First-principles data

r2SCAN meta-GGA gives Bi$_3$SnTi$_{12}$ (space group Pmmm, no. 47) a calculated density of 7.36 g/cc.
r2SCAN meta-GGA predicts that V$_2$Mg$_2$CuO$_8$ (space group P2$_1$/c, no. 14) (T/K = 300) has a wavenumber below which vibrational modes carry 50% of the heat current of 69 cm⁻¹ and a wavenumber below which vibrational modes carry 90% of the heat current of 212 cm⁻¹.
r2SCAN meta-GGA predicts that Ag$_3$FeSc$_4$ (space group P4/mmm, no. 123) has an on-site magnetic moment m_Fe of 2.37 Bohr magnetons.
r2SCAN+rVV10 predicts that RbK3ZnSb2 (space group P63/mmc) has a valence-band hole effective mass within the ab plane of 10 mₑ and a m$_h$* (∥ c) of 0.87 mₑ.
r2SCAN+rVV10 gives Pd$_5$Ba$_2$Sb$_4$ (space group Fmmm, no. 69) a V$_{zz}$(Ba) of 8.18 ×10²¹ V/m², a barium electric field gradient (EFG) asymmetry parameter of 0.29, a magnitude of e²qQ/h at the Ba site of 46.7 MHz, a highest ν$_{NQR}$(Ba) of 23.7 MHz, a V$_{zz}$(Sb) of 10.0 ×10²¹ V/m² and an antimony electric field gradient (EFG) asymmetry parameter of 0.90.
r2SCAN+U gives MoU$_3$Tl$_2$O$_{12}$ (space group C2/m, no. 12) a hull distance of 98 meV/atom and a calculated density of 7.04 g/cc.
r2SCAN+rVV10 predicts that BaLiRb$_2$Br$_5$ (space group Cmc2$_1$, no. 36) has a shortest Li–Br distance of 2.44 Å, a shortest Ba–Br distance of 3.13 Å and a shortest Rb–Br distance of 3.38 Å.
r2SCAN meta-GGA predicts that ZnCuBa (space group C2/m, no. 12) has a Fermi-level DOS projected onto Ba 5d orbitals (per eV per Ba atom) of 0.96, a Fermi-level DOS projected onto Cu 3d orbitals (per eV per Cu atom) of 0.084 and a Fermi-level DOS projected onto Zn 3d orbitals (per eV per Zn atom) of 0.006.
HSEsol gives AgGdS$_2$ (space group I4$_1$md, no. 109) a magnetic moment per atom of 1.8 μB per atom.
r2SCAN with HSE06 band edges gives a nitrogen dopant on an oxygen site in SrBa$_2$TeO$_6$ (space group R$\bar{3}$, no. 148) (remark: further charges may be stable) a triple donor level (3+/2+) below E$_c$ of 5.11 eV.
r2SCAN+U gives PuAl$_2$Ba$_3$O$_8$ (space group P$\bar{3}$m1, no. 164) a V/N of 16 Å3/atom.
r2SCAN+rVV10 with HSE06 band edges gives a barium-on-calcium antisite in Bi$_2$CaBa$_2$ (space group Cmc2$_1$, no. 36) (at the allowed chemical potentials that minimize its formation energy) a formation energy at the VBM for charge state 0 of 0.67 eV.
optB88-vdW predicts that InCsTe$_2$ (space group C2/c, no. 15) has a calculated energy band gap of 1.3 eV. Experiment gives InCsTe2 (I4/mcm) a band gap of 2.16 eV.
HSE06 hybrid DFT predicts that a chromium dopant on a zinc site in clinopyroxene ZnSiO$_3$ (space group C2/c, no. 15) (crystallographic site 4e, x/a = 0, y/b = 0.77, z/c = 0.25) has a double donor level (2+/+) above E$_v$ of 0.71 eV, a double donor level (2+/+) below E$_c$ of 4.83 eV, a donor level (+/0) above E$_v$ of 3.07 eV and a donor level (+/0) below E$_c$ of 2.47 eV.
r2SCAN+rVV10 gives Au2MoCO6 (space group P-1) a calculated density of 6.66 g/cc, a formation energy ΔE$_{cp}$ relative to the most competing phases of 75 meV/atom, a cohesive energy of 5.05 eV atom⁻¹ and a N(E$_F$) of 0.10 per eV per atom.
r2SCAN+rVV10 predicts that Fm-3m Cu(100) on R-3m KYS2(10-11) (remark: this method failed a lab check: work of separation) has an ideal work of separation (W$_{sep}$) of 0.821 J/m^2.
r2SCAN meta-GGA gives GdNa$_9$Ge$_4$S$_{12}$ (space group C2, no. 5) a net magnetization of 0.14 T.
r2SCAN meta-GGA predicts that YAcO3 (space group Pnma) has a total (electronic + ionic) dielectric constant of 31.
HISS gives BaCo2O3 (space group P2/m) (remark: doubtful) a calculated energy band gap of 3.1 eV.
r2SCAN meta-GGA gives GeTe2 (space group Pbcn) (+6.75% shear strain between [100] and [001]) a lowest optical-branch frequency at the BZ center (negative for an imaginary mode) of -34.52 cm⁻¹.
r2SCAN meta-GGA predicts that Eu6ReO12 (space group R-3) has a plasma frequency ω$_p$ of 0.35 eV, a square root of the mean-square Fermi velocity of 0.30 ×10⁵ m/s, a product of resistivity and mean free path of 125 ×10⁻¹⁶ Ω m², a lowest free-carrier plasma energy of 0.20 eV, a max. plasma freq. of 0.41 eV and a ρλ product along the best axis of 94.9 ×10⁻¹⁶ Ω m².
r2SCAN meta-GGA predicts that Na$_2$PSeS$_2$ (space group C2/m, no. 12) has an electron density-of-states effective mass of 0.67 mₑ, a N$_c$ at 300 K of 1.4e+19 per cm³, an energy offset of the second conduction band from the first of 0.71 eV, a hole eff. mass of 1.8 mₑ, a density-of-states mass m$_d$* for holes of 4.2 mₑ and an effective DOS N$_v$ (T = 300 K) of 2.1e+20 per cm³.
r2SCAN meta-GGA predicts that TaMnAl (space group Imma) (remark: metallic, and in good metals electrons carry most of the heat) has a B/G of 1.17, a longitudinal wave velocity of 5.73 km/s, a transverse sound velocity of 3.62 km/s, an average elastic wave velocity v$_m$ of 3.99 km/s, a Debye temperature of 482 K and a minimum lattice thermal conductivity of 1.2 W/m·K.
r2SCAN+rVV10 shifted to the HSE06 gap predicts that UK$_5$Se$_5$ (space group C2/m, no. 12) has a calculated energy difference ΔE (absorption onset minus band gap) of 0.04 eV, a threshold energy for direct absorption of 10 per micrometer of 2.23 eV, a direct absorption coefficient at 589 nm of 3.0 per μm and an ideal solar cell efficiency for a 0.5 μm thick absorber with direct absorption only of 20.9 %.